Calculated properties

r²SCAN+rVV10 gives Ba<sub>8</sub>GaN<sub>2</sub> (C2/m) a D(E<sub>F</sub>) of 0.37 per eV per atom.
r²SCAN gives Mo2GaB2 (Cmmm) (no spin) a V/N of 11.1 Å³/atom.
r²SCAN gives SrZnOSe (P2<sub>1</sub>2<sub>1</sub>2<sub>1</sub>) an energy separation between the two highest valence bands of 0.01 eV.
r²SCAN+rVV10 gives YAsOSe<sub>2</sub> (P4/nmm) an Y 4d electron count per atom (filled states) of 1.3, a VBM-referenced center of mass of the occupied Y 4d partial DOS of -3.87 eV, an As 4s electron count per atom (filled states) of 1.9, a VBM-referenced center of mass of the occupied As 4s partial DOS of -10.81 eV, an As 4p electron count per atom (filled states) of 2.4 and a VBM-referenced center of mass of the occupied As 4p partial DOS of -3.94 eV.
r²SCAN gives RhBi in contact with 3C-SiC (100) an interfacial energy σ of 1.41 J/m2.
r²SCAN+D4 gives a selenium-for-sulfur substitution (SeS) (next to 1 Sb) in a sheet of SbS<sub>2</sub> (1 out of 20) a VBM depth below vacuum of 4.98 eV.
MS1 predicts that MgZn<sub>4</sub>SSe<sub>4</sub> (I-4m2) (remark: doubtful: it includes the strain energy of another functional's geometry) has a formation energy per atom of -0.83 eV atom⁻¹.
r²SCAN gives hexagonal LaYZn2Ge2 (No. 194) a plasma frequency ω<sub>p</sub> of 2.3 eV, a r.m.s. band velocity at the Fermi level of 0.51 ×10⁶ m/s, a N(E<sub>F</sub>) for both spins of 0.17 per eV per atom, an EPC constant λ of 0.16, a transport electron-phonon coupling constant of 0.16 and a phonon energy at which the cumulative transport electron-phonon coupling reaches half its total of 16 meV.
r²SCAN gives Hf2Se (P63/mmc) a plasma frequency ω<sub>p</sub> of 2.2 eV, a r.m.s. band velocity at the Fermi level of 0.33 ×10⁶ m/s, a logarithmic moment ω<sub>ln</sub> of the Eliashberg function of 12 meV, an Allen–Dynes root-mean-square phonon frequency ω<sub>2</sub> of 14 meV, a λ⟨ω²⟩ of 51 meV² and a median phonon energy weighted by α²F(ω)/ω of 12 meV.
r²SCAN with HSE06 band edges gives a fluorine-for-oxygen substitution (FO) in SiO<sub>2</sub> (I-42d) (in the growth environment that most promotes this defect) (remark: further charges may be stable) a defect formation enthalpy with the Fermi energy at midgap of 1.10 eV.
r²SCAN+rVV10 predicts that YPaSe4 (C2/m) (at 600 K) has a median group velocity of heat-carrying phonons along the direction of highest thermal conductivity of 1.9 km s⁻¹ and a κ-weighted median phonon lifetime for transport along the most conductive direction of 10 ps.
HSE06 predicts that a nitrogen-for-sulfur substitution (NS) in Ba<sub>3</sub>Sb<sub>2</sub>S<sub>7</sub> (C2/c) (at (0.05, 0.25, 0.18), Wyckoff 8f) has a (+/0) defect level above the top of the valence band of 0.89 eV, a (+/0) defect level below the bottom of the conduction band of 1.89 eV, a (0/-) defect level above the top of the valence band of 1.95 eV and a (0/-) defect level below the bottom of the conduction band of 0.83 eV.